Calculated properties

[DFT-PBEsol] Zn2HfSnO6 (R3): conventional cell volume (hexagonal axes) = 341.4 Å³, number of atoms in the cell = 30
[DFT-PBEsol] MgZnSc4S8 (F-43m): conventional cell volume = 1155 Å³, number of atoms in the cell = 56
[DFT-PBEsol] Cu3Ru3Ir2 (P-3m1): conventional cell volume (16 atoms) = 207.3 Å³
[DFT-PBEsol] LaInS2 (R-3m): conventional cell volume (hexagonal axes) = 331.0 Å³, number of atoms in the cell = 12
[DFT-PBEsol] MgLi2 (Fd-3m): conventional cell volume (Z = 8) = 469.6 Å³
[r2SCAN+rVV10] TlC2O2 (C2/m): conventional cell volume (20 atoms) = 320.0 Å³
[MACE-MPA-0 (machine-learned potential)] Sr2AlTaO6 (P4/mmm): conventional cell volume = 124.5 Å³, number of atoms in the cell = 10, volume per atom = 12.45 Å³
[DFT (r2SCAN)] CsNa2NbSe4 (I-42m): conventional cell volume = 533.6 Å³, number of atoms in the cell = 16
[DFT-PBE] K2ZnSn2Se6 (P4/ncc): conventional cell volume = 1424 Å³, number of formula units Z = 4
[HSEsol] MgGa2S4 (C2/c): conventional cell volume (Z = 12) = 1727 Å³
[DFT-PBEsol] CsIBr (Cm): conventional cell volume = 1191 Å³, number of atoms in the cell = 24, volume per atom = 49.63 Å³
[DFT-PBEsol] Co4Ni3Ir (P2/m): conventional cell volume = 87.95 Å³, number of atoms in the cell = 8, volume per atom = 10.99 Å³
[DFT (r2SCAN)] Ge2SeTe (Cm): conventional cell volume = 206.5 Å³, number of formula units Z = 2, volume per atom = 25.81 Å³
[PET-OMAD-S (machine-learned potential)] HfGa2 (Cmcm): conventional cell volume = 208.9 Å³, number of formula units Z = 4
[DFT (r2SCAN)] Pt3Zn5Sn2 (P4/mmm): conventional cell volume (Z = 1) = 170.2 Å³
[DFT-PBEsol] TiRhCoSn (F-43m) (remark: not the ground state): conventional cell volume (16 atoms) = 234.1 Å³
[DFT-PBEsol] Mo2NiAl3 (R-3m): conventional cell volume (hexagonal axes) = 245.0 Å³, number of atoms in the cell = 18
[DFT (r2SCAN)] BaNi2Ga2 (Fddd): conventional cell volume = 809.6 Å³, number of atoms in the cell = 40
[GFN1-xTB (tight binding)] Pb4GeSeTe4 (R3m): conventional cell volume (hexagonal axes, Z = 3) = 861.8 Å³
[DFT-PBE] Cs4NiAg2O2 (P42/mmc): conventional cell volume (Z = 2) = 683.3 Å³
[PET-OMat-S (machine-learned potential)] Rb2MoBr6 (Fm-3m): conventional cell volume = 1261 Å³, number of formula units Z = 4
[PBE+D3] In2GaAlAs4 (P-4m2): conventional cell volume = 208.2 Å³, number of formula units Z = 1
[PET-OMat-S (machine-learned potential)] K2NaI3 (Immm): conventional cell volume = 510.3 Å³, number of atoms in the cell = 12
[DFT (r2SCAN)] PbTe (Cmcm): conventional cell volume = 283.6 Å³, number of atoms in the cell = 8